crystal; space group; functional; result
Hf3Cu2Zn9; Immm; r2SCAN; "unit cell volume 423.6 Å³; number of atoms in the cell 28; volume per atom 15.13 Å³"
TaW2Mo; Fm-3m; r2SCAN; unit cell volume (16 atoms) 260.0 Å³
KLaGeSe₄; P2₁, no. 4; r2SCAN+rVV10; volume of the conventional unit cell (Z = 2) 412.0 Å³
NiIr₂; Pnma, no. 62; r2SCAN; volume of the conventional unit cell (Z = 4) 158.0 Å³
CdPtSn; F4̄3m, no. 216; MACE-MPA-0 (machine-learned potential); "volume of the unit cell (12 atoms) 269.5 Å³; volume per atom 22.46 Å³"
diiron trioxide; P1, no. 1; r2SCAN+U; "unit cell volume 218.8 Å³; number of formula units Z 4"
BaScGe; P4/nmm, no. 129; PBE; unit cell volume (Z = 2) 179.8 Å³
RhAl7; P4/mmm; HSEsol; "volume of the unit cell 120.2 Å³; number of formula units Z 1"
Rb₂Bi₂Cl₅F₃; Amm2, no. 38; r2SCAN+rVV10; "cell volume 570.2 Å³; number of formula units Z 2; volume per atom 23.76 Å³"
BaNi2P8; I4/mmm; r2SCAN; "conventional cell volume 426.1 Å³; number of formula units Z 2"
Ba₃AgRu₂O₉; P3̄m1, no. 164; r2SCAN; "unit cell volume 210.2 Å³; number of atoms in the cell 15"
La3Pd5Ni2As4; C2/m; PBE; "unit-cell volume 520.5 Å³; number of atoms in the cell 28; volume per atom 18.59 Å³"